1. Cd$_3$SnO (No. 221), same cell size and shape as Ca$_3$SnO: HSE06 hybrid DFT density of states N(E) averaged over approximately E$_F$ ± 0.2 eV 0.334 states/eV per atom
2. Zr$_2$Ni$_3$CuGa$_2$ (No. 156): DFT (PBEsol) density of states N(E) averaged over approximately E$_F$ ± 0.2 eV 0.525 states/eV per atom, shear modulus (VRH average) 72.03 GPa, VRH Young's modulus 188.1 GPa, elastic stiffness c11 271.4 GPa, elastic stiffness c12 123.0 GPa, elastic stiffness c13 99.27 GPa
3. RuNi$_2$Cu$_3$ (No. 6): DFT (PBEsol) density of states N(E) averaged over approximately E$_F$ ± 0.2 eV 1.052 states/eV per atom
4. Y5Pd4Ga (P4/mmm), (110) surface, 9.8 Å film: r²SCAN+SOC density of states N(E) averaged over approximately E$_F$ ± 0.2 eV 0.570 states/eV per atom